Computed values

## trigonal Sc₂NCl₂ (P3̄m1, no. 164)
phonons alone in r2SCAN, at 300 K results
electron MFP at room temperature from r²SCAN: 6.0 nm